DFT results

Calculations on Li2H6PtO6 in P-3, no. 147 (under biaxial strain of -0.75% in the (0001) plane) with G0W0+BSE yield an index of refraction at 589 nm (excitons included) of 1.818.